Compound; Space group; System; Theory; Remark; Result
4H-SiC; P63mc; Mo on C's site, site 2b at 1/3 2/3 0.44; hybrid DFT (HSE06); further charges may be stable; "ε(+3/+2) − Ev 0.41 eV; Ec − ε(+3/+2) 2.73 eV; ε(+2/+1) − Ev 1.24 eV; Ec − ε(+2/+1) 1.90 eV; ε(+1/0) − Ev 1.71 eV; Ec − ε(+1/0) 1.44 eV"
U(BH4)3; Fm-3c; -; DFT (r2SCAN); -; "electron DOS mass mde 2.1 m_0; effective density of states at the conduction band edge at 300 K 7.8e+19 cm⁻³; CB1–CB2 separation within the CBM spin channel 0.00 eV; separation between the spin-up and spin-down conduction band minima 0.49 eV; hole mass 9.9 m_0; hole DOS mass mdh 12 m_0"
Ba6IrAgAu2; R3; -; DFT (r2SCAN); -; "average Bader charge of Ba 1.03 e; average Bader charge of Ir -2.06 e; average Bader charge of Ag -1.21 e; average Bader charge of Au -1.45 e"
Zr2Mo2SiC3; P6_3/mmc; -; linear response in r2SCAN; -; electron-phonon coupling constant λ (r2SCAN) 1.39
Sm2SeCl4; C2/c; -; r2SCAN+rVV10; -; splitting of the top two valence bands 0.00 eV
CuAuAl2Te4; I-4; holes; HSE06 with spin–orbit coupling; -; "largest ratio of power factor to scattering time at 300 K 5.9 ×10¹⁰ W/(m K² s); largest ratio of power factor to scattering time at 600 K 19 ×10¹⁰ W/(m K² s); largest ratio of power factor to scattering time at 900 K 38 ×10¹⁰ W/(m K² s)"
RuCuTi2; Fm-3m; -; optB88-vdW; -; minimum optical phonon frequency ω_min at the Γ point (imaginary modes negative) 136.3 cm^-1
Cd3Hg2SeTe4; R3m; -; hybrid DFT (HSE06); -; computed Eg^dir 0.605 eV
VCoRuRh; Pmmm; -; DFT (r2SCAN); -; "rhodium electric field gradient (Vzz) -5.35 ×10²¹ V/m²; Rh-site field-gradient asymmetry parameter 0.68"
Pb2CaNSb; P4/mmm; -; SCAN; -; mean atomic volume 24.3 Å³ per atom
Fr2UBr6; Fm-3m; -; r2SCAN+U; -; mean atomic volume 40.4 Å³ per atom
wurtzite AlN; P63mc; Ca on Al's site next to Mg on Al's site; hybrid DFT (HSE06); -; "defect magnetic moment μ in the q = -1 state 1 Bohr magnetons; defect magnetic moment μ in the q = -2 state 0 Bohr magnetons"